Simulation summary

formula, symmetry, theory, result, measured
BaCoO3, P212121, DFT (r2SCAN), calculated density 4.83 g/cm3; energy relative to competing phases 128 meV/atom; energy of cohesion 4.97 eV/atom, "BaCoO3 (BaNiO3 type, P63/mmc): density 6.1 g/cm³"
Ag1 Pd1 Tb2, Fm-3m, DFT-PBE, calculated density 9.58 g/cm3; energy relative to competing phases 36 meV/atom; total density of states (TDOS) at EF 0.74 per eV per atom, -
pyrochlore AgSbO3, -, DFT (r2SCAN), calculated density 6.78 g/cm3; energy relative to competing phases -54 meV/atom; energy of cohesion 3.94 eV/atom, -
NbVB4, Immm, DFT-PBEsol, calculated density 6.12 g/cm3; total density of states (TDOS) at EF 0.42 per eV per atom, -
full-Heusler Ru2ZrSn, -, DFT (r2SCAN), calculated density 10.28 g/cm3; energy of cohesion 6.04 eV/atom; total density of states (TDOS) at EF 0.02 per eV per atom, -
B3 S6 Sb1, R3, DFT (r2SCAN), calculated density 1.86 g/cm3; energy relative to competing phases 37 meV/atom; energy of cohesion 4.30 eV/atom, -
Pd1 Si3 Th2, P6/mmm, DFT (r2SCAN), calculated density 8.67 g/cm3; energy relative to competing phases 22 meV/atom; energy of cohesion 5.90 eV/atom; total density of states (TDOS) at EF 0.45 per eV per atom, -
LiMg2TcH6, R-3, DFT (r2SCAN), calculated density 3.26 g/cm3; energy relative to competing phases 6 meV/atom; energy of cohesion 2.88 eV/atom, -
Cl1 Rh1 Se1, P63mc, r2SCAN+rVV10, calculated density 5.85 g/cm3; energy relative to competing phases -56 meV/atom; energy of cohesion 4.04 eV/atom, -
P1 Pd1 S1, C2/c, DFT (r2SCAN), calculated density 5.00 g/cm3; energy relative to competing phases -57 meV/atom; energy of cohesion 3.99 eV/atom, "P1 Pd1 S1 (P1 Pd1 S1 type, Pbcn): density 5.23 g/cm³ (298 K, X-ray density)"
O2 Ti1, Pnma, DFT (r2SCAN), calculated density 2.70 g/cm3; energy of cohesion 6.71 eV/atom, "O2 Ti1 (phase not stated): cohesive energy 6.47 eV per atom; O2 Ti1 (rutile, P42/mnm): density 4.23 g/cm³ (natural mineral)"
La5 Mg1 Pd1 Si3, Imm2, DFT (r2SCAN), calculated density 5.62 g/cm3; energy relative to competing phases 58 meV/atom; energy of cohesion 4.62 eV/atom; total density of states (TDOS) at EF 0.80 per eV per atom, -